DFT results

Cs2Sr4BiSbO10 (C2/m) by WC → unit cell volume 615.9 Å³, number of formula units Z 2
Ho8Ga15Sb (P-6m2) by HSE06 → unit cell volume 502.1 Å³, number of formula units Z 1
antifluorite Li2S (Fm-3m) by r2SCAN → unit cell volume 186.5 Å³, number of formula units Z 4
YAlSi (P-6m2) by r2SCAN → unit cell volume 60.24 Å³, number of formula units Z 1, volume per atom 20.08 Å³
Bi4AsTe4Cl (C2/m) by PBE+D3(BJ) → unit cell volume 625.9 Å³, number of atoms in the cell 20
rock-salt PbTe (Fm-3m) by PBE → unit cell volume 282.6 Å³, number of atoms in the cell 8
hexagonal lutetium oxide by MACE-MPA-0 (machine-learned potential) → unit cell volume (5 atoms) 63.48 Å³
PbZn2Se2Te (P3m1) by SevenNet-l3i5 (machine-learned potential) → unit cell volume 360.2 Å³, number of formula units Z 2
Al4SeS3Cl4 (P1) by MACE-MPA-0+D3(BJ) (machine-learned potential) → unit cell volume (Z = 1) 304.6 Å³
Hf2AgN (Cmcm) by r2SCAN → unit cell volume 249.8 Å³, number of atoms in the cell 16
Ru7IrO16 (Immm) by r2SCAN → unit cell volume 503.5 Å³, number of atoms in the cell 48
SbTe3 (R-3m) by r²SCAN+rVV10 → unit cell volume (hexagonal axes) 376.8 Å³, number of formula units Z 3
ordered HgSe0.75S0.25 (Amm2) by MACE-MPA-0 (machine-learned potential) → unit cell volume (16 atoms) 507.0 Å³, volume per atom 31.69 Å³
Na2BiInTe4 (P2/m) by r2SCAN → unit cell volume (8 atoms) 253.8 Å³
K3Bi3UTe8 (R-3m) by r²SCAN+rVV10 → unit cell volume (hexagonal axes) 1730 Å³, number of atoms in the cell 45
BaSrSF2 (I4mm) by r2SCAN → unit cell volume 212.8 Å³, number of atoms in the cell 10, volume per atom 21.28 Å³
Ca2LuVO6 (P2_1/c) by PBE+U → unit cell volume 245.4 Å³, number of atoms in the cell 20
TlBi7Ge6O24 (R3) by r²SCANh → unit cell volume (hexagonal axes, Z = 3) 1723 Å³
MgGaCl3 (Pm-3m) by r²SCAN+rVV10 → unit cell volume 117.6 Å³, number of formula units Z 1
cristobalite-type BPO4 (I-4) by r²SCAN+D4 → unit cell volume 124.2 Å³, number of atoms in the cell 12, volume per atom 10.35 Å³
EuH2 (europium(II) hydride) (Pnma) by PBEsol → unit cell volume 148.5 Å³, number of formula units Z 4
Ga4As3P (P-43m) by GFN1-xTB (tight binding) → unit cell volume (8 atoms) 188.7 Å³, volume per atom 23.59 Å³
CsRh10Al8Te2 (Amm2) by r2SCAN → unit cell volume 724.9 Å³, number of formula units Z 2, volume per atom 17.26 Å³
Hg2CdSTe2 (Cm) by PET-MAD-S 1.6 (machine-learned potential) → unit cell volume (Z = 2) 383.5 Å³
NiCoB (Fmmm) by PBE → unit cell volume (Z = 8) 209.3 Å³
Cu2CdGeSeS3 (Cm) by r2SCAN → unit cell volume 328.6 Å³, number of atoms in the cell 16
Fe4ZnGaC2 (P-6m2) by r2SCAN → unit cell volume (8 atoms) 84.08 Å³
Cd3SSe2 (I-4m2) by Stillinger-Weber (force field) → unit cell volume 320.5 Å³, number of formula units Z 2
SnTiGe2Te2 (P4mm) by HSE06 → unit cell volume 133.3 Å³, number of formula units Z 1, volume per atom 22.22 Å³
α-lead dioxide by r2SCAN → unit cell volume 164.4 Å³, number of formula units Z 4, volume per atom 13.70 Å³
AgCuIn2Te2S2 (Fmm2) by PBEsol → unit cell volume (Z = 4) 846.7 Å³
CaLi2 (I4/mmm) by LAK → unit cell volume 172.1 Å³, number of formula units Z 2